NaHf3Pt3CuSn2Sb2 (10-17) [R3m, rhombohedral]
functional: DFT (r2SCAN)
remark: may be polar
surface energy: 1.54 J/m^2

Mg6SbAs3 (111) [Ia-3, cubic]
functional: DFT (r2SCAN)
surface energy: 0.52 J/m^2

Cs2ZnSn (110) [Cmcm, orthorhombic]
functional: DFT (r2SCAN)
surface energy: 0.24 J/m^2

Zr4RuSi4 (112) [C2/m, monoclinic]
functional: DFT (r2SCAN)
surface energy: 1.87 J/m^2

karrooite (MgTi2O5) [Cmcm], (023) surface, ending in O over O and O
functional: DFT (r2SCAN)
surface energy: 0.89 J/m^2

Sc2PdCu (102) [P4/mmm, tetragonal], Sc2PdCu-terminated, with Sc2PdCu beneath
functional: DFT (r2SCAN)
surface energy: 1.34 J/m^2

HfTaC2 [P4/nmm], (110) surface, 11.3 Å film
functional: MACE-MPA-0 (machine-learned potential)
surface energy: 1.92 J/m^2

Mg2ZnSeS2 (110) [Cmc21, orthorhombic]
functional: DFT (r2SCAN)
surface energy: 0.50 J/m^2

Sb3TeSe6 (10-3) [P21/m, monoclinic]
functional: r2SCAN+rVV10
remark: perhaps lowered by a distortion
surface energy: 0.21 J/m^2

MgZn2S2Te (100) [Imm2, orthorhombic], 10.0 Å thin film
functional: DFT (r2SCAN)
surface energy: 0.36 J/m^2

NaGdSe2 [R-3m], (10-11) surface, ending in half a plane of Na over Se
functional: r2SCAN+rVV10
surface energy: 0.78 J/m^2

Ca2Pt7AlP3 (001) [I-4m2, tetragonal]
functional: DFT (r2SCAN)
surface energy: 1.30 J/m^2

Y6Al2N (100) [Fm-3m, cubic]
functional: r2SCAN+rVV10
surface energy: 1.20 J/m^2

ScF3 (scandium(III) fluoride) [Pm-3m, cubic], (100)-oriented surface, terminated by a half layer of F, with ScF2 beneath
functional: DFT (r2SCAN)
surface energy: 0.69 J/m^2

(SF3)(BF4) (trifluorosulfonium tetrafluoroborate) [P-4, tetragonal], (120)-oriented surface
functional: r2SCAN+rVV10
surface energy: 0.08 J/m^2

Pd5Ag (101) [P4/mmm, tetragonal], 10.7 Å thin film
functional: DFT-PBEsol
surface energy: 1.77 J/m^2

SrGa2Sb2O7 [R32], (11-20) surface
functional: DFT (r2SCAN)
surface energy: 0.75 J/m^2

Rh3CuGa4 (100) [I4/mmm, tetragonal], 10.1 Å thin film
functional: DFT (r2SCAN)
surface energy: 1.36 J/m^2

CuVMoO6 (20-1) [C2/m, monoclinic]
functional: r2SCAN+U+rVV10
surface energy: 0.45 J/m^2

Sc4GeS2 (011) [Cmcm, orthorhombic]
functional: r2SCAN+rVV10
surface energy: 1.29 J/m^2

LaIrIn2 (130) [Cmcm, orthorhombic]
functional: DFT (r2SCAN)
surface energy: 0.90 J/m^2

C14 TiZn2 [P63/mmc], (11-23) surface
functional: DFT (r2SCAN)
surface energy: 1.84 J/m^2

CaLaRh4In2 (11-20) [P-6m2, hexagonal], 4.5 Å thin film
functional: DFT (r2SCAN)
surface energy: 1.10 J/m^2

Cu2ZrTe3 (60-1) [C2/m, monoclinic]
functional: r2SCAN+rVV10
surface energy: 0.42 J/m^2

Mg24Ni7PdO32 (100) [Pm-3m, cubic]
functional: r2SCAN+U
surface energy: 1.05 J/m^2

BaLaInO4 [Pca21], (010) surface
functional: DFT (r2SCAN)
surface energy: 0.77 J/m^2

Mg4In2N (103) [I41/amd, tetragonal], Mg2In-terminated, with Mg2InN beneath
functional: DFT (r2SCAN)
surface energy: 0.99 J/m^2

Rh5Sn (010) [Cmmm, orthorhombic], 11.6 Å thin film
functional: DFT (r2SCAN)
surface energy: 2.61 J/m^2

Tb2Rh6Si (311) [Fm-3m, cubic]
functional: DFT (r2SCAN)
surface energy: 2.08 J/m^2

Sc2Pt2SnTe (001) [I-42d, tetragonal]
functional: DFT (r2SCAN)
surface energy: 1.36 J/m^2

MgMo3Co4Ge4 [I-42m], (100) surface, no spin
functional: r2SCAN+rVV10
surface energy: 2.78 J/m^2

Ba3Ga4O9 (001) [P-1, triclinic], Ga-terminated, with 3 O, Ba and BaGaO beneath
functional: DFT (r2SCAN)
surface energy: 0.81 J/m^2